First-principles data

Within r2SCAN, tetragonal ZrP2S6 in P42/m is found to have a number of electrons in occupied 4d states per Zr atom of 2.6, a number of electrons in occupied 3p states per P atom of 2.9, a number of electrons in occupied 3p states per S atom of 4.5 and a mean energy of the filled sulfur 3p states measured from the valence band edge of -2.50 eV.